{"compound": "Ba3Cu intermetallic", "space_group": "No. 63", "method": "r2SCAN+rVV10", "average Bader charge of Ba [e]": 0.57, "average Bader charge of Cu [e]": -1.72}
{"compound": "(310)-oriented ordered Hf0.8Zr0.2N surface", "space_group": "No. 87", "system": "top layer Hf4ZrN5, then Hf4ZrN5", "method": "r2SCAN", "direction-averaged surface stress (tensile positive) [N/m]": 4.6}
{"compound": "RuIrF6 (ruthenium iridium fluoride)", "space_group": "No. 148", "system": "calculated at 600 K", "method": "r2SCAN", "median mean free path Λ of thermal energy carriers [nm]": 23, "median speed of heat-carrying phonons [km/s]": 3.2, "median τ_ph (heat carriers) [ps]": 6.5}
{"compound": "GaAl5As3Sb3", "space_group": "No. 156", "system": "Si_As (next to 3 Al and 1 Ga), 1 out of 12", "method": "HSE06", "computed widest band gap in the vicinity of the Fermi level [eV]": 0.950, "computed energy gap between occupied and unoccupied states [eV]": 0.000}
{"compound": "Ag2GaAlSe4 (silver gallium aluminum selenide)", "space_group": "No. 82", "method": "HSE06", "magnetic moment per atom [μB per atom]": 0.0}
{"compound": "HfAu9 intermetallic", "space_group": "No. 12", "method": "r2SCAN", "remark": "metallic, and in good metals electrons carry most of the heat", "Pugh ratio (K/G)": 5.33, "compressional wave velocity [km/s]": 3.26, "speed of sound (transverse waves) [km/s]": 1.26, "average acoustic velocity [km/s]": 1.43, "Debye temperature T_D [K]": 164, "minimum lattice thermal conductivity κ_min [W/(m K)]": 0.47}
{"compound": "CsGeSbBr6", "space_group": "No. 149", "method": "MACE-MPA-0 (machine-learned potential)", "compression modulus [GPa]": 11}
{"compound": "Cs4LaAc3Te8 (cesium lanthanum actinium telluride)", "space_group": "No. 166", "method": "r2SCAN+rVV10", "hull distance [meV/atom]": 2, "E_coh per atom [eV per atom]": 4.20, "density ρ [g cm⁻³]": 5.48, "ΔE_f with SOC [eV per atom]": -1.767}
{"compound": "Al2BiSb", "space_group": "I-42d", "system": "at 300 K", "method": "r2SCAN+rVV10", "frequency at which the normalised accumulated lattice thermal conductivity reaches 50% [1/cm]": 36, "frequency at which the normalised accumulated lattice thermal conductivity reaches 90% [1/cm]": 82}
{"compound": "AgCuMgF6 (silver copper magnesium fluoride)", "space_group": "No. 15", "method": "r2SCAN+U", "electric field gradient V_zz at Mg [×10²¹ V/m²]": 0.61, "η_Q(Mg)": 0.79, "magnitude of e²qQ/h at the Mg site [MHz]": 2.92, "highest ν_NQR(Mg) [MHz]": 0.798}
{"compound": "HfMnGe", "space_group": "P-62m", "method": "r2SCAN", "magnetic moment per atom [μB per atom]": 0.9}
{"compound": "CaP (calcium phosphide)", "space_group": "No. 187", "method": "r2SCAN", "n-type DOS effective mass [m_e]": 0.63, "effective DOS N_c (T = 300 K) [per cm³]": 1.3e+19, "ΔE to next CB [eV]": 2.17, "hole effective mass m_h* [m_e]": 0.59, "m*_DOS,h [m_e]": 0.92, "effective density of states in the valence band at 300 K [per cm³]": 2.2e+19}
{"compound": "Sr4GeTeI2", "space_group": "No. 10", "system": "uniaxial strain ∥ [100]: -3%", "method": "PBEsol", "remark": "without LO-TO splitting", "highest optical phonon frequency at Γ [1/cm]": 165}
{"compound": "AgRhS2", "space_group": "R-3m", "system": "holes", "method": "r2SCAN + SOC", "remark": "The undoped crystal's own electrons and holes change the coefficient by 10 μV/K or more up to 10¹⁸ per cm³ at 600 K and up to 10¹⁹ at 900 K, and the second set's often at heavier doping and lower temperature too. Those values, of which some even have their sign reversed, hang on the gap, and on giving electrons and holes the same relaxation time. r2SCAN usually makes a gap too narrow. HSE06 gives these bands a gap of 1.64 eV", "maximum S²σ/τ at 300 K [×10¹⁰ W/(m K² s)]": 27, "maximum S²σ/τ at 600 K [×10¹⁰ W/(m K² s)]": 66, "maximum S²σ/τ at 900 K [×10¹⁰ W/(m K² s)]": 91}
{"compound": "Ca8CuGa2 intermetallic", "space_group": "No. 12", "method": "r2SCAN", "electric field gradient V_zz at Cu [×10²¹ V/m²]": 1.69, "η_Q(Cu)": 0.62, "magnitude of e²qQ/h at the Cu site [MHz]": 8.97, "highest ν_NQR(Cu) [MHz]": 4.76, "electric field gradient V_zz at Ga [×10²¹ V/m²]": -4.95, "η_Q(Ga)": 0.55}
{"compound": "CuInHfSe3 (copper indium hafnium selenide)", "space_group": "No. 63", "method": "r2SCAN", "NN Cu–Se separation [Å]": 2.40, "NN Hf–Se separation [Å]": 2.70, "NN In–Se separation [Å]": 3.23}